AlNi<sub>3</sub>O<sub>6</sub> (space group P-3m1)
functional: r²SCAN+DMFT at 600 K with no U on the anions
optical spectral weight ratio SW_DMFT/SW_band (0.5 eV cutoff): 20 %
daylight transmittance of a 10 nm film of the metal from dynamical mean-field theory: 52 %
DMFT solar absorptance of a flat surface: 73.7 %
optical absorption coefficient α at λ = 5000 nm (DMFT): 8.2 per μm
reflectance at a wavelength of 5000 nm from dynamical mean-field theory: 55 %
paramagnetic gap from the DMFT optics calculation: 0.0 eV